Computed values

- CeRhGe (cerium rhodium germanide) (Pnma): r2SCAN distance to the convex hull 25 meV/atom, cohesive energy of the solid 5.38 eV/atom, density of states at the Fermi level 0.45 per eV per atom, bare electronic specific heat coefficient γ 3.18 mJ/(mol K²), density 8.96 g/cc
- Rb2YMg3F12 (R-3m): r2SCAN distance to the convex hull 98 meV/atom, cohesive energy of the solid 4.70 eV/atom, density of states at the Fermi level 0.51 per eV per atom, bare electronic specific heat coefficient γ 21.8 mJ/(mol K²), density 3.20 g/cc